Compound, Space group, Functional, Remark, Total spin moment [μB/formula unit]
GaAu2Mn, Fm-3m, DFT-LDA, another spin order may be lower, 3.88